crystal  symmetry  system  functional  remark  result  observed
Mg2SiS4  I-42m  -  r²SCAN  -  shear modulus 16.1 GPa; Young's modulus E 42.6 GPa; Poisson's ratio 0.32; calculated density 2.08 g/cm3; bulk modulus 39.1 GPa; A^U 1.4  -
CH5NO2  Pc, #7  1 GPa  HSE06+D3(BJ)  -  lowest optical-branch frequency at the BZ center (negative for an imaginary mode) 60.02 cm⁻¹  -
Hf1 P1 Ti1  P-62m, #189  -  r²SCAN  -  lattice constant a 6.770 angstrom; lattice constant c 3.619 angstrom; calculated density 8.925 g/cm3; average distance from each atom to its closest neighbor 2.584 angstrom  -
Au4 Ga1 Sn1  C2/m, #12  -  r²SCAN  -  5d-projected local density of states at the Fermi level per eV per gold atom 0.11; 4s-projected local density of states at the Fermi level per eV per gallium atom 0.14; 4p-projected local density of states at the Fermi level per eV per gallium atom 0.44; 5s-projected local density of states at the Fermi level per eV per tin atom 0.11; 5p-projected local density of states at the Fermi level per eV per tin atom 0.62  -
ThNiSiH  P3m1  -  r²SCAN  -  interband ε_2 averaged over 800–2500 nm 24  -
Al2SiTe  I-42d  -  r2SCAN+rVV10  -  maximum directional lattice thermal conductivity at 300 K from the Boltzmann transport equation with r2SCAN 16.66 W m⁻¹ K⁻¹  -
Cr1 O2 P1  P2/c, #13  -  r2SCAN+U  -  maximum spin moment within an atomic sphere 2.39 Bohr magnetons  -
Au2 Bi1 Cs4 Sb1  Amm2, #38  -  r2SCAN+rVV10  -  frequency of the highest phonon mode 173 cm⁻¹; maximum longitudinal phonon frequency at the Gamma point 173 cm⁻¹; phonon band centre 63 cm⁻¹; Θ_D from the first moment of the phonon DOS 120 K; largest phonon band gap 35 cm⁻¹; ZPE 11.7 meV/atom  -
Co2 La6 Zn1  Immm, #71  -  r²SCAN  -  Zn 3d orbital occupancy per atom 9.9; DOS-weighted average of E − E_F over occupied Zn 3d states -7.08 eV  -
Th2S3-type Ti2O3  Pnma, #62  -  r2SCAN+U  without LO-TO splitting  top zone-centre optical mode 687 cm⁻¹  Ti2O3 (R-3c): highest zone-centre phonon 564 cm⁻¹ (298 K, Eg mode, Raman)
Cd3Co on amorphous Al2O3  -  -  r²SCAN  a learned potential made the glass  Φ_m of the separated electrode 3.869 eV; unrelaxed W_sep 0.647 J m⁻²  -
ScNiPtIn  F-43m  -  r²SCAN  metallic, and in good metals electrons carry most of the heat  ratio of bulk modulus to shear modulus 3.19; compressional wave velocity 4.43 km/s; transverse elastic wave velocity v_t 2.08 km/s; average acoustic velocity 2.34 km/s; characteristic Debye temperature Θ 275 K; κ_ph,min 0.74 W m⁻¹ K⁻¹  -
Ga8 La3 Rh3  Immm, #71  -  r²SCAN  -  heat of formation -0.77 eV atom⁻¹  -
Hf2Pt9Au  P4/mmm  -  r²SCAN  -  Im ε_inter at ħω = 0.5 eV 55; Im ε_inter at ħω = 0.75 eV 34; Im ε_inter at ħω = 1 eV 29; Im ε_inter at ħω = 1.25 eV 24; Im ε_inter at ħω = 1.5 eV 27; Im ε_inter at ħω = 2 eV 37  -
Y2CrFe  R3m  -  r²SCAN  -  Curie-Weiss temperature θ_CW -2660 K  -
Fe1 Ga1 Mn1 Ru1  Cm, #8  -  r²SCAN  -  maximum spin moment within an atomic sphere 3.40 Bohr magnetons; energy of the lowest competing magnetic order relative to the lowest altermagnetic order -29 meV per magnetic atom  -